DFT results

Task: estimate the r2SCAN+U result for CrLiCs2O4 (Cc).
Answer: magnetic moment 1.00 μB/formula unit

Task: estimate the HSEsol result for Pd5K10Cl24 (P4mm).
Answer: net magnetic moment 0.00 μB per formula unit

Q: What does DFT-PBEsol give for GaGdO3 (R3c) (remark: another spin order may be lower)?
A: The magnetic moment is 7.0 μB per formula unit.

Task: estimate the DFT (r2SCAN) result for CrTi2Li2O7 (P21/m) (remark: another spin order may be lower).
Answer: magnetic moment 2.00 μB/formula unit

Task: estimate the DFT (r2SCAN) result for CrSc2H6 (Fm-3m).
Answer: net magnetic moment 0.00 μB/formula unit

Task: estimate the r2SCAN+U result for CoPO4 (Cc).
Answer: magnetic moment 0.00 μB per formula unit

Task: estimate the r2SCAN+rVV10 result for TcCs2I4Cl2 (I4/mmm).
Answer: net moment per formula unit 0.00 μB

Task: estimate the DFT-PBEsol result for KGdO2 (R-3m) (remark: other calculations of this phase find no net moment).
Answer: total spin moment 7.0 μB/formula unit

Q: What does r2SCAN+U give for CoBaIO6 (C2/m)?
A: The magnetic moment is 0.00 μB/formula unit.

Task: estimate the DFT-PBE result for FeLiPO4 (R-3) (remark: not the ground state).
Answer: total magnetic moment 0.00 μB/formula unit

Q: What does r2SCAN+rVV10 give for GaPtThGe2 (I4mm)?
A: The net magnetisation is 0.00 μB per formula unit.

Task: estimate the AM05 result for LiFeF3 (Cmc21).
Answer: total magnetic moment 0.00 μB/formula unit

Q: What does DFT (r2SCAN) give for full-Heusler Co2VSi?
A: The magnetic moment per formula unit is 3.00 μB.

Q: What does DFT (r2SCAN) give for Sc2Sn (P63/mmc)?
A: The total spin moment per formula unit is 1.78 μB.

Task: estimate the DFT (r2SCAN) result for RuZrGe (P-62m).
Answer: total magnetic moment per formula unit 0.00 μB

Task: estimate the hybrid DFT (HSE06) result for TaBiSr2O6 (P21/c).
Answer: magnetic moment per formula unit 0.00 μB

Task: estimate the DFT (r2SCAN) result for BeRuSi (I4mm).
Answer: total magnetic moment 0.00 μB/formula unit

Task: estimate the DFT (r2SCAN) result for La12PdGa3 (Im-3m).
Answer: magnetic moment 0.00 μB per formula unit

Task: estimate the DFT (r2SCAN) result for Al2GaP3 (Amm2).
Answer: net magnetisation 0.00 μB per formula unit

Task: estimate the DFT (r2SCAN) result for Al2Fe3 (Pmmm).
Answer: total spin moment 6.7 μB/formula unit

Task: estimate the r2SCAN+rVV10 result for NbTaSb2 (P21/m).
Answer: net moment m per formula unit 0.00 Bohr magnetons

Q: What does r2SCAN+rVV10 give for BaCu2TiS4 (P2)?
A: The total spin moment per formula unit is 0.00 μB.

Q: What does r2SCANh give for NbBiBa2O6 (R-3)?
A: The magnetic moment per formula unit is 0.00 μB.

Task: estimate the TASK result for Mg2Cu3Si-type Co3Mn2Ge.
Answer: net moment per formula unit 13.31 μB

Q: What does TM give for CeOF (P63/mmc) (remark: another spin order may be lower)?
A: The magnetic moment is 1.00 μB/formula unit.

Task: estimate the DFT (r2SCAN) result for SbPSe3 (P21/m).
Answer: net magnetic moment 0.00 μB per formula unit

Task: estimate the DFT-PBEsol result for Cu2RhFe (P4/mmm) (remark: another spin order may be lower).
Answer: total spin moment 3.80 μB per formula unit

Q: What does r2SCAN+U give for CrGaCl2F (P4/mmm)?
A: The total magnetic moment is 0.00 μB per formula unit.

Task: estimate the DFT (r2SCAN) result for Zr2MgCaN4 (R-3m).
Answer: total magnetic moment per formula unit 0.00 μB

Task: estimate the r2SCAN+rVV10 result for In3AlTeSe5 (Pm).
Answer: magnetic moment 0.00 μB/formula unit

Task: estimate the DFT (r2SCAN) result for YSr2PO6 (Fm-3m).
Answer: net magnetic moment 0.00 μB/formula unit

Task: estimate the DFT (r2SCAN) result for In2IrEu (Cmcm).
Answer: total magnetic moment 6.91 μB per formula unit